First-principles data

| Compound | Symmetry | Functional | Curie–Weiss θ [K] |
|---|---|---|---|
| PbMoF5 | C2/c | r²SCAN+U | -25 |